{"formula": "Rb3Ac2PaS6", "sg": "No. 12", "xc": "r²SCAN+rVV10", "energy above hull [meV/atom]": 48, "cohesive energy [eV/atom]": 4.95, "states at Fermi level [per eV per atom]": 0.55, "unenhanced Sommerfeld coefficient [mJ/(mol K²)]": 15.4, "density [g/cm³]": 5.09, "formation energy with spin-orbit coupling [eV/atom]": -1.992}
{"formula": "HfMoSn", "sg": "No. 107", "xc": "PBEsol+DMFT", "electronic heat capacity coefficient γ [mJ/(mol K²)]": 1.839}
{"formula": "amorphous germanium-arsenic-tellurium (11 at.% Ge, 30 at.% As and 59 at.% Te)", "xc": "r²SCAN+rVV10", "remark": "a learned potential made the glass", "vibrational entropy at 300 K [k_B per atom]": 5.57, "zero-point energy [meV/atom]": 21.4}
{"formula": "HgGa4P4Se", "sg": "No. 160", "xc": "DFT-r2SCAN", "vibrational entropy (50 K) [J/(mol K)]": 45, "vibrational entropy (100 K) [J/(mol K)]": 110, "vibrational entropy (200 K) [J/(mol K)]": 224, "vibrational entropy (298 K) [J/(mol K)]": 308, "vibrational entropy (600 K) [J/(mol K)]": 472, "vibrational entropy (1000 K) [J/(mol K)]": 597}
{"formula": "ScTiIr", "sg": "No. 189", "xc": "DFT-r2SCAN", "energy above hull [meV/atom]": 49, "cohesive energy [eV/atom]": 6.08, "states at Fermi level [per eV per atom]": 1.23, "unenhanced Sommerfeld coefficient [mJ/(mol K²)]": 8.70, "density [g/cm³]": 8.73, "formation energy with spin-orbit coupling [eV/atom]": -0.813}
{"formula": "Zr3Ni20B6", "sg": "No. 225", "xc": "DFT-r2SCAN", "isochoric heat capacity (50 K) [J/(mol K)]": 93, "isochoric heat capacity (100 K) [J/(mol K)]": 310, "isochoric heat capacity (200 K) [J/(mol K)]": 534, "isochoric heat capacity (298 K) [J/(mol K)]": 621, "isochoric heat capacity (600 K) [J/(mol K)]": 696, "isochoric heat capacity (1000 K) [J/(mol K)]": 713}
{"formula": "YMg5Cu2", "sg": "Immm", "xc": "DFT-r2SCAN", "energy above hull [meV/atom]": 46, "cohesive energy [eV/atom]": 2.64, "states at Fermi level [per eV per atom]": 0.51, "unenhanced Sommerfeld coefficient [mJ/(mol K²)]": 9.60, "density [g/cm³]": 3.42}
{"formula": "Y10TiB16O3", "sg": "No. 164", "xc": "r²SCAN, harmonic", "ratio of the lowest phonon gap's upper edge to its lower (1 if there is no gap) by r2SCAN": 1.13, "zero-point energy by r2SCAN [meV per atom]": 72.1, "vibrational entropy at 298 K by r2SCAN [J/(mol K)]": 489}
{"formula": "Ti4NbBi4", "sg": "No. 87", "xc": "DFT-r2SCAN", "energy above hull [meV/atom]": 0.0, "cohesive energy [eV/atom]": 4.06, "states at Fermi level [per eV per atom]": 0.66, "unenhanced Sommerfeld coefficient [mJ/(mol K²)]": 14.04, "density [g/cm³]": 8.84, "formation energy with spin-orbit coupling [eV/atom]": -0.213}
{"formula": "Hf3PdPt2Zn2Al", "sg": "Amm2", "xc": "DFT-r2SCAN", "energy above hull [meV/atom]": 0.0, "cohesive energy [eV/atom]": 5.44, "states at Fermi level [per eV per atom]": 0.45, "unenhanced Sommerfeld coefficient [mJ/(mol K²)]": 9.54, "density [g/cm³]": 12.85, "formation energy with spin-orbit coupling [eV/atom]": -0.875}
{"formula": "scandium niobate (ScNbO4)", "sg": "No. 12", "xc": "DFT-r2SCAN", "isochoric heat capacity (50 K) [J/(mol K)]": 12.0, "isochoric heat capacity (100 K) [J/(mol K)]": 42.6, "isochoric heat capacity (200 K) [J/(mol K)]": 88.2, "isochoric heat capacity (298 K) [J/(mol K)]": 112.2, "isochoric heat capacity (600 K) [J/(mol K)]": 137.4, "isochoric heat capacity (1000 K) [J/(mol K)]": 145.2}
{"formula": "V3CrRu4", "sg": "No. 47", "xc": "DFT-r2SCAN", "energy above hull [meV/atom]": 43, "cohesive energy [eV/atom]": 5.56, "states at Fermi level [per eV per atom]": 0.87, "unenhanced Sommerfeld coefficient [mJ/(mol K²)]": 16.40, "density [g/cm³]": 9.41}
{"formula": "Sc2TaN3", "sg": "No. 62", "xc": "DFT-r2SCAN", "energy above hull [meV/atom]": 85, "cohesive energy [eV/atom]": 6.95, "states at Fermi level [per eV per atom]": 0.25, "unenhanced Sommerfeld coefficient [mJ/(mol K²)]": 3.48, "density [g/cm³]": 7.95, "formation energy with spin-orbit coupling [eV/atom]": -1.887}
{"formula": "Ti5Pd6Al", "sg": "No. 71", "xc": "DFT-r2SCAN", "energy above hull [meV/atom]": 13, "cohesive energy [eV/atom]": 4.92, "states at Fermi level [per eV per atom]": 0.78, "unenhanced Sommerfeld coefficient [mJ/(mol K²)]": 22.0, "density [g/cm³]": 8.18}
{"formula": "Sr2IrPdGa4", "sg": "No. 38", "xc": "DFT-r2SCAN", "energy above hull [meV/atom]": 37, "cohesive energy [eV/atom]": 3.91, "states at Fermi level [per eV per atom]": 0.47, "unenhanced Sommerfeld coefficient [mJ/(mol K²)]": 8.80, "density [g/cm³]": 7.23, "formation energy with spin-orbit coupling [eV/atom]": -0.635}
{"formula": "BaBiCr2O8", "sg": "No. 12", "xc": "r²SCAN+U", "energy above hull [meV/atom]": 122, "states at Fermi level [per eV per atom]": 0.29, "unenhanced Sommerfeld coefficient [mJ/(mol K²)]": 8.2, "density [g/cm³]": 4.51, "formation energy with spin-orbit coupling [eV/atom]": -1.939}